Q: What does RPBE give for the hexagonal BiPd2Te(10-10) surface (P-6m2)?
A: The adsorption energy of H by RPBE is -0.16 eV.